Simulation summary

[r2SCAN+U] NiCr2O4 (Ima2, #46): cv at 298 K = 0.559 J/g·K
[DFT (r2SCAN)] AgScO2 (P63/mmc, #194): cv at 298 K = 0.433 J/g·K
[DFT (r2SCAN)] α-TaO(PO4): cv at 298 K = 0.391 J/g·K
[DFT (r2SCAN)] Hf2(CN2)N2 (P-3m1, #164): cv at 298 K = 0.280 J/g·K
[r2SCAN+rVV10] BaGeP2 (I-42d, #122): cv at 298 K = 0.336 J/g·K
[r2SCAN+U] KCr(C2O4)2·2H2O (C2/m, #12): cv at 298 K = 0.888 J/g·K
[DFT (r2SCAN)] skutterudite IrSb3: cv at 298 K = 0.171 J/g·K
[DFT (r2SCAN)] BaSr2CuF8 (P-1, #2): cv at 298 K = 0.508 J/g·K
[DFT (r2SCAN)] Y3NbO7 (C2221, #20): cv at 298 K = 0.459 J/g·K
[r2SCAN+U] SrMnSi2O6 (C2/c, #15): cv at 298 K = 0.584 J/g·K
[r2SCAN+rVV10] Ba2SiTe2Se2 (P21/m): cv at 298 K = 0.231 J/g·K
[DFT (r2SCAN)] olivine-type NaTbGeO4: cv at 298 K = 0.426 J/g·K
[r2SCAN+rVV10] RbPrSe2 (R-3m, #166): cv at 298 K = 0.253 J/g·K
[DFT (r2SCAN)] RbCrSe2 (R3m, #160): cv at 298 K = 0.322 J/g·K
[r2SCAN+rVV10] Cd2Br3F (C2/m): cv at 298 K = 0.297 J/g·K
[r2SCAN+rVV10] CdAs2 (Pna21, #33): cv at 298 K = 0.270 J/g·K
[DFT (r2SCAN)] olivine Li2ZnBr4: cv at 298 K = 0.419 J/g·K
[DFT (r2SCAN)] Cs2H6TeO6Cl2 (P21/c): cv at 298 K = 0.471 J/g·K
[DFT (r2SCAN)] Sr3CdPtO6 (R-3c): cv at 298 K = 0.344 J/g·K
[r2SCAN+rVV10] NH4(HF)3F (R3c): cv at 298 K = 1.50 J/g·K
[DFT (r2SCAN)] LiSrGaN2 (C2/m, #12): cv at 298 K = 0.508 J/g·K
[DFT (r2SCAN)] Ca2Pd3O8 (R-3m, #166): cv at 298 K = 0.456 J/g·K
[DFT (r2SCAN)] Zn3GaAlSe6 (R3): cv at 298 K = 0.335 J/g·K
[DFT (r2SCAN)] Ti3W(PO4)6 (R3): cv at 298 K = 0.602 J/g·K
[r2SCAN+rVV10] CH5FO4PSc (P212121, #19): cv at 298 K = 0.978 J/g·K
[DFT (r2SCAN)] Y2CuAuO4 (P-6m2, #187): cv at 298 K = 0.325 J/g·K
[r2SCAN+U] MgCr2O4 (Cmcm, #63): cv at 298 K = 0.656 J/g·K
[DFT (r2SCAN)] Be2Sn2As3P (C2): cv at 298 K = 0.335 J/g·K
[r2SCAN+U] Mg3Ni5O8 (R-3m, #166): cv at 298 K = 0.630 J/g·K
[DFT (r2SCAN)] RbZn2(HPO4)(PO4) (P-1, #2): cv at 298 K = 0.561 J/g·K
[r2SCAN+U] LuVO3 (Pnma): cv at 298 K = 0.349 J/g·K
[DFT (r2SCAN)] Mg2Sn3O8 (P63mc, #186): cv at 298 K = 0.453 J/g·K